Crystal	Space group	Functional	Result
BaCl4	P-1	r²SCAN+D3(BJ)-ATM	conventional cell volume 284.6 Å³; number of atoms in the cell 10
Ba2CoZnS4	P4/mmm	PET-OMat-S (machine-learned potential)	conventional cell volume (Z = 1) 226.6 Å³
Zn2GeP2Te	I-4m2	r²SCAN+rVV10	conventional cell volume 266.6 Å³; number of formula units Z 2
RbNpO3	Pm-3m	r2SCAN	conventional cell volume (Z = 1) 80.00 Å³; volume per atom 16.00 Å³
CsPo	Fm-3m	r2SCAN	conventional cell volume (8 atoms) 488.3 Å³
GaScAl2N4	Pm	PBE	conventional cell volume (8 atoms) 94.76 Å³
CsSb2ClF6	Imm2	r²SCAN+rVV10	conventional cell volume (Z = 2) 384.2 Å³
CsZnSbBr4Cl2	C2	r2SCAN	conventional cell volume (Z = 2) 665.3 Å³